Computed values

When EuMnFeCmO6 (F-43m) is calculated with r²SCAN+U, the formation energy relative to the convex hull is 107 meV/atom, the electronic density of states at the Fermi level N(EF) is 0.20 per eV per atom, the band value of the electronic specific heat coefficient is 0.58 ×10⁻⁴ k_B/K per atom, the crystal density is 8.91 g/cc, the net magnetisation is 8 μB per formula unit and the E_form (SOC) is -2.603 eV atom⁻¹.